Task: estimate the r2SCAN with spin–orbit coupling result for Ag2HgSe2SnTe2 [Fmm2] (remark: The undoped crystal's own electrons and holes change the coefficient by 10 μV/K or more up to 10¹⁹ per cm³ at 300 K, up to 10²⁰ at 600 K and up to 10²⁰ at 900 K, and the second set's often at heavier doping and lower temperature too. Those values, of which some even have their sign reversed, hang on the overlap, and on giving electrons and holes the same relaxation time. r2SCAN can close a real gap. HSE06 gives these bands a gap of 0.12 eV).
Answer: undoped conductivity over relaxation time (c, 300 K) 0.74 ×10¹⁸ per Ω m s, undoped conductivity over relaxation time (c, 600 K) 2.5 ×10¹⁸ per Ω m s and undoped conductivity over relaxation time (c, 900 K) 4.9 ×10¹⁸ per Ω m s

Q: What does r2SCAN with spin–orbit coupling give for I2PdTe [P-1] (remark: The undoped crystal's own electrons and holes change the coefficient by 10 μV/K or more up to 10¹⁸ per cm³ at 300 K, up to 10²⁰ at 600 K and up to 10²⁰ at 900 K, and the second set's often at heavier doping and lower temperature too. Those values, of which some even have their sign reversed, hang on the gap, and on giving electrons and holes the same relaxation time. r2SCAN usually makes a gap too narrow. HSE06 gives these bands a gap of 0.49 eV)?
A: The undoped conductivity over relaxation time (300 K) is 0.054 ×10¹⁸ per Ω m s, the undoped conductivity over relaxation time (600 K) is 0.86 ×10¹⁸ per Ω m s and the undoped conductivity over relaxation time (900 K) is 2.9 ×10¹⁸ per Ω m s.

Task: estimate the r2SCAN with spin–orbit coupling result for Ag2CdSiO4 [I-4] (remark: The undoped crystal's own electrons and holes change the coefficient by 10 μV/K or more up to 10¹⁸ per cm³ at 300 K, up to 10¹⁹ at 600 K and up to 10²⁰ at 900 K, and the second set's often at heavier doping and lower temperature too. Those values, of which some even have their sign reversed, hang on the gap, and on giving electrons and holes the same relaxation time. r2SCAN usually makes a gap too narrow. HSE06 gives these bands a gap of 1.24 eV).
Answer: undoped conductivity over relaxation time (300 K) 0.014 ×10¹⁸ per Ω m s, undoped conductivity over relaxation time (600 K) 0.38 ×10¹⁸ per Ω m s and undoped conductivity over relaxation time (900 K) 1.5 ×10¹⁸ per Ω m s

Task: estimate the r2SCAN with spin–orbit coupling result for Cu4HfTe4 [I-42m] (remark: The undoped crystal's own electrons and holes change the coefficient by 10 μV/K or more up to 10¹⁸ per cm³ at 900 K, and the second set's often at heavier doping and lower temperature too. Those values hang on the gap, and on giving electrons and holes the same relaxation time. r2SCAN usually makes a gap too narrow. HSE06 gives these bands a gap of 1.88 eV).
Answer: undoped conductivity over relaxation time (a, 900 K) 0.0030 ×10¹⁸ per Ω m s and undoped conductivity over relaxation time (c, 900 K) 0.0038 ×10¹⁸ per Ω m s

Q: What does r2SCAN with spin–orbit coupling give for Bi2SrZn [I4/mmm] (remark: The undoped crystal's own electrons and holes change the coefficient by 10 μV/K or more up to 10²⁰ per cm³ at 300 K, up to 10²¹ at 600 K and up to 10²¹ at 900 K, and the second set's often at heavier doping and lower temperature too. Those values, of which some even have their sign reversed, hang on the overlap, and on giving electrons and holes the same relaxation time. r2SCAN can close a real gap. HSE06 gives these bands no gap)?
A: The undoped conductivity over relaxation time (300 K) is 67 ×10¹⁸ per Ω m s, the undoped conductivity over relaxation time (600 K) is 100 ×10¹⁸ per Ω m s and the undoped conductivity over relaxation time (900 K) is 140 ×10¹⁸ per Ω m s.

Task: estimate the r2SCAN with spin–orbit coupling result for As2Ba2Zn [Ibam] (remark: The undoped crystal's own electrons and holes change the coefficient by 10 μV/K or more up to 10¹⁹ per cm³ at 900 K, and the second set's often at heavier doping and lower temperature too. Those values hang on the gap, and on giving electrons and holes the same relaxation time. r2SCAN usually makes a gap too narrow. HSE06 gives these bands a gap of 1.11 eV).
Answer: undoped conductivity over relaxation time (600 K) 0.0020 ×10¹⁸ per Ω m s and undoped conductivity over relaxation time (900 K) 0.063 ×10¹⁸ per Ω m s

Task: estimate the r2SCAN with spin–orbit coupling result for Li3PrSb2 [P-3m1] (remark: The undoped crystal's own electrons and holes change the coefficient by 10 μV/K or more up to 10¹⁹ per cm³ at 300 K, up to 10²⁰ at 600 K and up to 10²⁰ at 900 K, and the second set's often at heavier doping and lower temperature too. Those values, of which some even have their sign reversed, hang on the overlap, and on giving electrons and holes the same relaxation time. r2SCAN can close a real gap. In the DFT code and without spin-orbit coupling, HSE06 gives these bands a gap of 0.07 eV).
Answer: undoped conductivity over relaxation time (a, 300 K) 5.4 ×10¹⁸ per Ω m s, undoped conductivity over relaxation time (a, 600 K) 8.4 ×10¹⁸ per Ω m s, undoped conductivity over relaxation time (a, 900 K) 13 ×10¹⁸ per Ω m s, undoped conductivity over relaxation time (c, 300 K) 9.2 ×10¹⁸ per Ω m s, undoped conductivity over relaxation time (c, 600 K) 12 ×10¹⁸ per Ω m s and undoped conductivity over relaxation time (c, 900 K) 16 ×10¹⁸ per Ω m s

Task: estimate the HSE06 with spin–orbit coupling result for GST124 (GeSb2Te4) [Pbam].
Answer: undoped conductivity over relaxation time (c, 300 K) 0.0030 ×10¹⁸ per Ω m s, undoped conductivity over relaxation time (c, 600 K) 0.33 ×10¹⁸ per Ω m s and undoped conductivity over relaxation time (c, 900 K) 2.1 ×10¹⁸ per Ω m s

Q: What does r2SCAN with spin–orbit coupling give for CaZrN2 [R-3m] (remark: The undoped crystal's own electrons and holes change the coefficient by 10 μV/K or more up to 10¹⁸ per cm³ at 900 K, and the second set's often at heavier doping and lower temperature too. Those values hang on the gap, and on giving electrons and holes the same relaxation time. r2SCAN usually makes a gap too narrow. HSE06 gives these bands a gap of 1.38 eV)?
A: The undoped conductivity over relaxation time (600 K) is 0.0027 ×10¹⁸ per Ω m s and the undoped conductivity over relaxation time (900 K) is 0.072 ×10¹⁸ per Ω m s.

Q: What does r2SCAN with spin–orbit coupling give for Cu2Ga2Se3Te [C2] (remark: The undoped crystal's own electrons and holes change the coefficient by 10 μV/K or more up to 10¹⁸ per cm³ at 600 K and up to 10¹⁹ at 900 K, and the second set's often at heavier doping and lower temperature too. Those values, of which some even have their sign reversed, hang on the gap, and on giving electrons and holes the same relaxation time. r2SCAN usually makes a gap too narrow. HSE06 gives these bands a gap of 1.22 eV)?
A: The undoped conductivity over relaxation time (third, 300 K) is 4.4e-05 ×10¹⁸ per Ω m s, the undoped conductivity over relaxation time (third, 600 K) is 0.021 ×10¹⁸ per Ω m s and the undoped conductivity over relaxation time (third, 900 K) is 0.21 ×10¹⁸ per Ω m s.

Q: What does r2SCAN with spin–orbit coupling give for Al2MgSe4 [R-3m]?
A: The undoped conductivity over relaxation time (900 K) is 0.00021 ×10¹⁸ per Ω m s.

Q: What does r2SCAN with spin–orbit coupling give for BaCa2Te3 [P-3m1]?
A: The undoped conductivity over relaxation time (a, 900 K) is 0.00059 ×10¹⁸ per Ω m s and the undoped conductivity over relaxation time (c, 900 K) is 0.00057 ×10¹⁸ per Ω m s.

Task: estimate the r2SCAN with spin–orbit coupling result for monoclinic silver antimony sulfide [C2/c].
Answer: undoped conductivity over relaxation time (900 K) 0.00074 ×10¹⁸ per Ω m s

Task: estimate the HSE06 with spin–orbit coupling result for arsenic selenide (As2Se3) [C2/m].
Answer: undoped conductivity over relaxation time (best conducting, 600 K) 0.0016 ×10¹⁸ per Ω m s, undoped conductivity over relaxation time (best conducting, 900 K) 0.072 ×10¹⁸ per Ω m s, undoped conductivity over relaxation time (second, 600 K) 0.00093 ×10¹⁸ per Ω m s and undoped conductivity over relaxation time (second, 900 K) 0.036 ×10¹⁸ per Ω m s

Task: estimate the HSE06 with spin–orbit coupling result for MoS4W [Amm2].
Answer: undoped conductivity over relaxation time (900 K) 0.00084 ×10¹⁸ per Ω m s

Q: What does HSE06 with spin–orbit coupling give for Ga2PSb [P-4m2]?
A: The undoped conductivity over relaxation time (a, 600 K) is 0.0028 ×10¹⁸ per Ω m s, the undoped conductivity over relaxation time (a, 900 K) is 0.057 ×10¹⁸ per Ω m s, the undoped conductivity over relaxation time (c, 600 K) is 0.0021 ×10¹⁸ per Ω m s and the undoped conductivity over relaxation time (c, 900 K) is 0.043 ×10¹⁸ per Ω m s.

Task: estimate the HSE06 with spin–orbit coupling result for Ag6CrO8Si [I4_1/amd].
Answer: undoped conductivity over relaxation time (a, 600 K) 0.0054 ×10¹⁸ per Ω m s, undoped conductivity over relaxation time (a, 900 K) 0.086 ×10¹⁸ per Ω m s, undoped conductivity over relaxation time (c, 600 K) 0.0069 ×10¹⁸ per Ω m s and undoped conductivity over relaxation time (c, 900 K) 0.11 ×10¹⁸ per Ω m s

Task: estimate the HSE06 with spin–orbit coupling result for anti-K2NiF4-type Bi2Ca4O.
Answer: undoped conductivity over relaxation time (a, 600 K) 0.00078 ×10¹⁸ per Ω m s, undoped conductivity over relaxation time (a, 900 K) 0.024 ×10¹⁸ per Ω m s, undoped conductivity over relaxation time (c, 600 K) 0.00034 ×10¹⁸ per Ω m s and undoped conductivity over relaxation time (c, 900 K) 0.011 ×10¹⁸ per Ω m s

Q: What does r2SCAN with spin–orbit coupling give for As2Ba4S [I-42d]?
A: The undoped conductivity over relaxation time (900 K) is 0.0015 ×10¹⁸ per Ω m s.

Task: estimate the r2SCAN with spin–orbit coupling result for AlGeTe [R-3m] (remark: The undoped crystal's own electrons and holes change the coefficient by 10 μV/K or more up to 10¹⁸ per cm³ at 900 K, and the second set's often at heavier doping and lower temperature too. Those values hang on the gap, and on giving electrons and holes the same relaxation time. r2SCAN usually makes a gap too narrow. HSE06 gives these bands a gap of 1.19 eV).
Answer: undoped conductivity over relaxation time (600 K) 0.00088 ×10¹⁸ per Ω m s and undoped conductivity over relaxation time (900 K) 0.027 ×10¹⁸ per Ω m s

Task: estimate the r2SCAN with spin–orbit coupling result for O6Pt3Zn [Cmmm] (remark: The undoped crystal's own electrons and holes change the coefficient by 10 μV/K or more up to 10¹⁹ per cm³ at 600 K and up to 10²⁰ at 900 K, and the second set's often at heavier doping and lower temperature too. Those values hang on the gap, and on giving electrons and holes the same relaxation time. r2SCAN usually makes a gap too narrow. HSE06 gives these bands a gap of 1.12 eV).
Answer: undoped conductivity over relaxation time (c, 300 K) 0.0028 ×10¹⁸ per Ω m s, undoped conductivity over relaxation time (c, 600 K) 0.83 ×10¹⁸ per Ω m s and undoped conductivity over relaxation time (c, 900 K) 6.2 ×10¹⁸ per Ω m s

Q: What does HSE06 with spin–orbit coupling give for CuHgInTe3 [Cm]?
A: The undoped conductivity over relaxation time (best conducting, 300 K) is 0.0012 ×10¹⁸ per Ω m s, the undoped conductivity over relaxation time (best conducting, 600 K) is 0.088 ×10¹⁸ per Ω m s, the undoped conductivity over relaxation time (best conducting, 900 K) is 0.45 ×10¹⁸ per Ω m s, the undoped conductivity over relaxation time (second, 300 K) is 0.0011 ×10¹⁸ per Ω m s, the undoped conductivity over relaxation time (second, 600 K) is 0.082 ×10¹⁸ per Ω m s and the undoped conductivity over relaxation time (second, 900 K) is 0.42 ×10¹⁸ per Ω m s.

Q: What does r2SCAN with spin–orbit coupling give for CeLi2N2 [P-3m1] (remark: The undoped crystal's own electrons and holes change the coefficient by 10 μV/K or more up to 10¹⁸ per cm³ at 900 K, and the second set's often at heavier doping and lower temperature too. Those values hang on the gap, and on giving electrons and holes the same relaxation time. r2SCAN usually makes a gap too narrow. HSE06 gives these bands a gap of 2.68 eV)?
A: The undoped conductivity over relaxation time (a, 900 K) is 0.0041 ×10¹⁸ per Ω m s and the undoped conductivity over relaxation time (c, 900 K) is 0.0045 ×10¹⁸ per Ω m s.

Q: What does r2SCAN with spin–orbit coupling give for Ag2In2Se6Si [Cc] (remark: The undoped crystal's own electrons and holes change the coefficient by 10 μV/K or more up to 10¹⁸ per cm³ at 900 K, and the second set's often at heavier doping and lower temperature too. Those values hang on the gap, and on giving electrons and holes the same relaxation time. r2SCAN usually makes a gap too narrow. HSE06 gives these bands a gap of 1.41 eV)?
A: The undoped conductivity over relaxation time (best conducting, 600 K) is 0.00093 ×10¹⁸ per Ω m s, the undoped conductivity over relaxation time (best conducting, 900 K) is 0.031 ×10¹⁸ per Ω m s, the undoped conductivity over relaxation time (second, 600 K) is 0.00083 ×10¹⁸ per Ω m s, the undoped conductivity over relaxation time (second, 900 K) is 0.029 ×10¹⁸ per Ω m s, the undoped conductivity over relaxation time (third, 600 K) is 0.00082 ×10¹⁸ per Ω m s and the undoped conductivity over relaxation time (third, 900 K) is 0.028 ×10¹⁸ per Ω m s.

Q: What does r2SCAN with spin–orbit coupling give for cubic perovskite cesium tin trichloride (remark: The undoped crystal's own electrons and holes change the coefficient by 10 μV/K or more up to 10¹⁸ per cm³ at 900 K, and the second set's often at heavier doping and lower temperature too. Those values hang on the gap, and on giving electrons and holes the same relaxation time. r2SCAN usually makes a gap too narrow. HSE06 gives these bands a gap of 0.81 eV)?
A: The undoped conductivity over relaxation time (300 K) is 3.5e-05 ×10¹⁸ per Ω m s, the undoped conductivity over relaxation time (600 K) is 0.011 ×10¹⁸ per Ω m s and the undoped conductivity over relaxation time (900 K) is 0.11 ×10¹⁸ per Ω m s.

Q: What does HSE06 with spin–orbit coupling give for As4HfNi3PdZr2 [Pm]?
A: The undoped conductivity over relaxation time (best conducting, 300 K) is 37 ×10¹⁸ per Ω m s, the undoped conductivity over relaxation time (best conducting, 600 K) is 41 ×10¹⁸ per Ω m s, the undoped conductivity over relaxation time (best conducting, 900 K) is 45 ×10¹⁸ per Ω m s, the undoped conductivity over relaxation time (second, 300 K) is 33 ×10¹⁸ per Ω m s, the undoped conductivity over relaxation time (second, 600 K) is 35 ×10¹⁸ per Ω m s and the undoped conductivity over relaxation time (second, 900 K) is 36 ×10¹⁸ per Ω m s.

Task: estimate the HSE06 with spin–orbit coupling result for iridarsenite (iridium diarsenide).
Answer: undoped conductivity over relaxation time (best conducting, 600 K) 4.8e-05 ×10¹⁸ per Ω m s, undoped conductivity over relaxation time (best conducting, 900 K) 0.0065 ×10¹⁸ per Ω m s, undoped conductivity over relaxation time (second, 600 K) 3.6e-05 ×10¹⁸ per Ω m s, undoped conductivity over relaxation time (second, 900 K) 0.0050 ×10¹⁸ per Ω m s, undoped conductivity over relaxation time (third, 600 K) 2.7e-05 ×10¹⁸ per Ω m s and undoped conductivity over relaxation time (third, 900 K) 0.0042 ×10¹⁸ per Ω m s

Task: estimate the r2SCAN with spin–orbit coupling result for HfPbS3 [Pnma].
Answer: undoped conductivity over relaxation time (900 K) 0.00044 ×10¹⁸ per Ω m s

Q: What does HSE06 with spin–orbit coupling give for arsenopyrite-type AsRuS?
A: The undoped conductivity over relaxation time (900 K) is 0.0012 ×10¹⁸ per Ω m s.

Task: estimate the r2SCAN with spin–orbit coupling result for P3Sr [C2/m] (remark: The undoped crystal's own electrons and holes change the coefficient by 10 μV/K or more up to 10¹⁸ per cm³ at 600 K and up to 10¹⁹ at 900 K, and the second set's often at heavier doping and lower temperature too. Those values, of which some even have their sign reversed, hang on the gap, and on giving electrons and holes the same relaxation time. r2SCAN usually makes a gap too narrow. HSE06 gives these bands a gap of 0.96 eV).
Answer: undoped conductivity over relaxation time (best conducting, 300 K) 8.8e-05 ×10¹⁸ per Ω m s, undoped conductivity over relaxation time (best conducting, 600 K) 0.067 ×10¹⁸ per Ω m s, undoped conductivity over relaxation time (best conducting, 900 K) 0.76 ×10¹⁸ per Ω m s, undoped conductivity over relaxation time (second, 300 K) 2.4e-05 ×10¹⁸ per Ω m s, undoped conductivity over relaxation time (second, 600 K) 0.016 ×10¹⁸ per Ω m s and undoped conductivity over relaxation time (second, 900 K) 0.18 ×10¹⁸ per Ω m s

Task: estimate the r2SCAN with spin–orbit coupling result for Sr2MgBiSb [Cmc21] (remark: The undoped crystal's own electrons and holes change the coefficient by 10 μV/K or more up to 10¹⁸ per cm³ at 900 K, and the second set's often at heavier doping and lower temperature too. Those values hang on the gap, and on giving electrons and holes the same relaxation time. r2SCAN usually makes a gap too narrow. HSE06 gives these bands a gap of 0.88 eV).
Answer: undoped conductivity over relaxation time (a, 600 K) 0.0048 ×10¹⁸ per Ω m s, undoped conductivity over relaxation time (a, 900 K) 0.10 ×10¹⁸ per Ω m s, undoped conductivity over relaxation time (b, 600 K) 0.0010 ×10¹⁸ per Ω m s, undoped conductivity over relaxation time (b, 900 K) 0.023 ×10¹⁸ per Ω m s, undoped conductivity over relaxation time (c, 600 K) 0.0015 ×10¹⁸ per Ω m s and undoped conductivity over relaxation time (c, 900 K) 0.034 ×10¹⁸ per Ω m s

Q: What does r2SCAN with spin–orbit coupling give for AsCa2I [R-3m]?
A: The undoped conductivity over relaxation time (a, 900 K) is 0.00025 ×10¹⁸ per Ω m s and the undoped conductivity over relaxation time (c, 900 K) is 0.00019 ×10¹⁸ per Ω m s.